Calculated properties

Calculations on orthorhombic Al2Si34C35O (space group Fmm2) with derived from HSE06, and from the study of doping limits (r2SCAN, against HSE06's band edges) yield a span between the two doping limits of 0.54 eV.